{"formula": "Ag3SrZn2", "sg": "Cmcm, no. 63", "xc": "r2SCAN meta-GGA", "abs(CQ) for Zn [MHz]": 4.41, "highest zero-field quadrupole resonance frequency of the Zn nuclei [MHz]": 1.18}
{"formula": "AlMnS7Sm3(11-20) slab", "sg": "P63, no. 173", "case": "terminated by half a layer of S over S (out of SmS2), Sm, SmS (out of SmS2), half a layer of S and Sm, from the bulk band edges", "xc": "HSE06 hybrid DFT", "remark": "4f levels left out", "surface ionization potential (IP) [eV]": 6.5}
{"formula": "Br5Cs3Li2", "sg": "Imm2, no. 44", "xc": "r²SCAN+rVV10", "average Bader volume of Cs [Å3]": 37.3, "average Bader volume of Li [Å3]": 3.8, "average Bader volume of Br [Å3]": 42.0}
{"formula": "alpha-elemental bismuth", "xc": "r2SCAN meta-GGA", "modulus of rigidity [GPa]": 13, "tensile modulus [GPa]": 34, "measured": "shear modulus 12 GPa (cast), Young's modulus 32 GPa (rhombohedral)"}
{"formula": "BeK4P2", "sg": "R-3m, no. 166", "case": "carbon-for-phosphorus substitution (CP)", "xc": "r²SCAN+rVV10 with HSE06 band edges", "number of unpaired electrons per defect of charge +1": 2, "number of unpaired electrons per defect of charge 0": 1, "number of unpaired electrons per defect of charge -1": 0.00}
{"formula": "Al2Ni4ScTa", "sg": "P4/mmm, no. 123", "xc": "r2SCAN meta-GGA", "modulus of rigidity [GPa]": 65.3, "tensile modulus [GPa]": 173, "Poisson's ratio σ": 0.33, "mass density [g/cm^3]": 7.98, "bulk modulus −V(∂P/∂V) [GPa]": 167, "AU": 0.47}
{"formula": "Co6DyGe6", "sg": "P6/mmm, no. 191", "xc": "r2SCAN meta-GGA", "ε′(633 nm)": 6.8, "Im(ε) at 633 nm": 16}
{"formula": "Al9Fe3Mg", "sg": "C2/m, no. 12", "xc": "r²SCAN+SOC", "magnetocrystalline anisotropy constant [MJ/m³]": 0.13, "E_MCA [meV per magnetic atom]": 0.051, "anisotropy field Ba [T]": 1.1, "hardness parameter κ": 1.35, "theoretical maximum energy product [kJ/m³]": 18, "net spin magnetization [T]": 0.30}